{"compound": "YCoGe", "space_group": "Pnma", "method": "r²SCAN+rVV10", "bulk modulus [GPa]": 97}
{"compound": "ZrSe2Br2", "space_group": "P-1", "method": "r²SCAN+SOC", "valence spin splitting [meV]": 0.00, "valence spin splitting coefficient α [eV Å]": 0.00, "conduction spin splitting [meV]": 0.00, "conduction spin splitting coefficient α [eV Å]": 0.00}
{"compound": "intermetallic V4AuAl3", "space_group": "Immm", "method": "r²SCAN", "mean Bader basin volume (V) [Å³]": 13.2, "mean Bader basin volume (Au) [Å³]": 25.9, "mean Bader basin volume (Al) [Å³]": 12.4}
{"compound": "Ca2ScIrO6", "space_group": "P21/c", "method": "r²SCAN", "calculated whole band gap of the insulating spin [eV]": 2.97}
{"compound": "ordered InSb0.25As0.75", "space_group": "Pm-3m", "method": "SCAN+rVV10", "energy of formation [eV per atom]": 0.0}
{"compound": "CeFe2Si2", "space_group": "I4/mmm", "method": "r²SCAN", "field gradient Vzz (Fe) [×10²¹ V/m²]": -1.82, "field gradient's asymmetry (Fe)": 0.00, "field gradient Vzz (Si) [×10²¹ V/m²]": 2.61, "field gradient's asymmetry (Si)": 0.00}
{"compound": "amorphous Ga17In13Te70 (at.%)", "method": "r²SCAN with HSE06's shift", "remark": "a learned potential made the glass", "refractive index at 1550 nm": 3.898}
{"compound": "MoAu5", "space_group": "Cmmm", "method": "optB86b-vdW", "remark": "not the ground state", "net moment [μB per atom]": 0.4}